formula, space group, functional, hydrostatic bulk modulus [GPa]
rubidium zinc phosphate, "P21, no. 4", r2SCAN, 39.8
Ba1 F6 Mg1 Sr1, "P-31c, no. 163", r2SCAN, 47.2
thallium aluminum molybdate, "P-3m1, no. 164", r2SCAN, 34.8
Na2Tl2B10O17, C2/c, r2SCAN, 18.5
Al1 Ca2 F1 O3, "P4/nmm, no. 129", r2SCAN, 134